rhombohedral MgZr2NbO3N3 [R3, #146] by r²SCAN -> volume of the unit cell (hexagonal axes) 362.4 Å³, number of formula units Z 3
orthorhombic NbMoCo2 [Cmmm, #65] by r²SCAN -> unit cell volume (8 atoms) 105.7 Å³, volume per atom 13.21 Å³
CsCl-type RuSi by PW91 -> unit cell volume (2 atoms) 25.61 Å³, volume per atom 12.81 Å³
tetragonal NbCrN [P4/nmm, #129] by r²SCAN -> unit cell volume (Z = 2) 66.62 Å³